Calculated properties

r²SCAN+rVV10 predicts that NaZnP (P4/nmm) has a density ρ of 3.60 g/cm^3, a ΔE vs. competing phases of 13 meV/atom and a cohesive energy of the solid of 2.64 eV per atom.

DFT-PBE gives face-centered cubic silver a density of states N(E) averaged over approximately E$_{F}$ ± 0.2 eV of 0.275 states/eV per atom, a Fermi-surface average of v$_{F}$ of 13.93 10⁵ m/s, an arithmetic mean of the Voigt and Reuss shear moduli of 27.76 GPa, an aggregate Young's modulus Y (VRH) of 75.66 GPa, an elastic stiffness constant C$_{11}$ of 111.6 GPa and an elastic stiffness constant C$_{12}$ of 81.76 GPa. In the lab, it shows a shear modulus of 30.3 GPa (fcc), a Young's modulus of 82.7 GPa (fcc), a C11 of 122 GPa (cubic, 298 K) and a C12 of 93.7 GPa (single crystal, 298 K).

DFT (r2SCAN) predicts that sodium yttrium fluoride (P3, No. 143) has a calculated minimum direct band gap of 8.60 eV.

DFT-PBEsol gives the (11$\bar{2}$0) face of praseodymium oxyselenide (P$\bar{3}$m1, No. 164) (film thickness 3.9 Å) a surface energy σ of 0.86 J m⁻².

DFT (r2SCAN) predicts that Mn2OSe (I-42d) has a ΔE vs. competing phases of 19 meV/atom.

GW (G0W0 from LDA) predicts that zinc-blende aluminum phosphide (+2.4% shear, axes [110] and [001]) has a calculated E$_{g}$ (direct) of 3.855 eV. Experiment gives unstrained AlP (cubic, F-43m) a smallest direct gap of 3.6 eV (4.2 K, at Γ point).

DFT-PBEsol gives GaBP$_{2}$ (P3m1, No. 156) a V/N of 15.6 Å³/atom.

r²SCAN+rVV10 predicts that rock-salt lithium fluoride has a density ρ of 2.75 g/cm^3, a ΔE vs. competing phases of -767 meV/atom and a cohesive energy of the solid of 4.46 eV per atom. When it is measured, the density is 2.6 g/cm³ (rock-salt) and the cohesive energy is 204 kcal/mol, or 4.42 eV per atom (six-coordinate structure).

r²SCAN+rVV10 predicts that Zr2CuSb3 (P-4m2) has a magnetic moment of 0.00 μB per atom.

DFT (r2SCAN) gives ThPd (Pnma, No. 62) a density ρ of 11.51 g/cm^3, a ΔE vs. competing phases of -34 meV/atom, a cohesive energy of the solid of 5.79 eV per atom and a density of states at the Fermi level of 0.84 per eV per atom.

r²SCAN+U predicts that RaFeSi2O6 (P4/mmm) has a highest magnetic moment on any atom of 3.46 Bohr magnetons, a saturation magnetic polarisation J$_{s}$ of 0.00 T and an energetic preference for ferromagnetism over the lowest-lying alternative ordering of -35 meV per magnetic atom.

DFT (r2SCAN) predicts that copper iron sulfide (R3m, No. 160) has a magnetic moment of 0.00 μB per atom.